First-principles data

Formula	Space group	Case	Functional	Remark	Result
monoclinic Ga1 In1 O4 Zn1	P2/m	fluorine–fluorine complex (F_i–F_O), ordered alloy	DFT-HSE06	shallow levels aren't counted	most positive stable net charge 2 e; lower limit of the stable charge-state range 0 e
alpha-Al2O3	-	zirconium–lanthanum complex (ZrAl–LaAl)	DFT-HSE06	shallow levels aren't counted	most positive stable net charge 3 e
CuAu-type In0.5Ga0.5As	-	hydrogen–sulfur complex (H_i–S_As), ordered alloy	DFT-HSE06	shallow levels aren't counted	most positive stable net charge 2 e; lower limit of the stable charge-state range 0 e
diamond-cubic Ge	Fd-3m	Al on Ge's site next to interstitial F	DFT-HSE06	shallow levels aren't counted	most positive stable net charge 0 e; lower limit of the stable charge-state range -2 e